Computed values

Calculations on C16H15N3O4 [P-1] with HSE06 yield a theoretical energy gap of 3.26 eV.
With SevenNet-0 (machine-learned potential), we obtain for Co3Sc4 [R-3m, no. 166] an E_form of -0.31 eV per atom.
Calculations on orthorhombic YFeO3 [Pnma] with r2SCAN yield a maximum altermagnetic spin splitting of 0.10 eV, an average altermagnetic spin splitting of 0.019 eV and an altermagnetic (AM) stabilisation energy ΔE = min(E_non-AM) − min(EAM) of 35.7 meV per magnetic atom.
Calculations on Al3InPAs3 [Pmm2, no. 25] (uniaxial [010] strain of -1%) with DD-r2SCANH yield a theoretical minimum vertical band gap of 2.227 eV.